Computed values

According to HSE06, MgHgSe2 (I-42d) has a lowest Γ-point phonon frequency excluding acoustic modes (imaginary reported as negative) of 32.73 cm^-1.